* Ca$_2$Ni$_4$GeSi (No. 164): DFT-r2SCAN energy above hull 14 meV/atom, cohesive energy 4.41 eV/atom, states at Fermi level 0.54 per eV per atom, unenhanced Sommerfeld coefficient 10.16 mJ/(mol K²), density 5.05 g/cm³
* Na$_2$Ti$_4$O$_9$ (No. 12): r2SCAN, quasi-harmonic to first order, at constant pressure, with the electrons' part, if any heat capacity at constant pressure at 300 K by r2SCAN 290 J/(mol K)
* Ta$_5$Mo$_2$(0 0 1) surface (No. 12), 7.2 Å film: PBEsol+DMFT electronic heat capacity coefficient γ 17.381 mJ/(mol K²)
* CsZnScS$_3$ (No. 63): r2SCAN+rVV10, harmonic ratio of the lowest phonon gap's upper edge to its lower (1 if there is no gap) by r2SCAN 1, zero-point energy by r2SCAN 35.1 meV per atom, vibrational entropy at 298 K by r2SCAN 195.6 J/(mol K)